Q: What does r²SCAN give for La₂CuAgPt₄Zn₄ in P2/m, no. 10?
A: The average volume per atom is 17.9 Å^3/atom.

Task: estimate the r²SCAN+rVV10 result for Tl₂PmP₂S₇ in C2/m, no. 12.
Answer: splitting of the top two valence bands 0.03 eV

Q: What does r²SCAN give for Ti₄SiN₂ in Cmcm, no. 63?
A: The reflectivity for light of wavelength 450 nm is 43 %, the reflectivity for light of wavelength 550 nm is 51 %, the reflectivity for light of wavelength 633 nm is 55 % and the reflectivity for light of wavelength 650 nm is 55 %.

Task: estimate the r²SCAN result for ZrW₄Mo₅ in P4/mmm, no. 123.
Answer: shear modulus G 121 GPa, elastic modulus 314 GPa, Poisson's ratio 0.30, density 13.3 g cm⁻³, bulk modulus (K) 255 GPa and elastic anisotropy index Aᵁ 0.20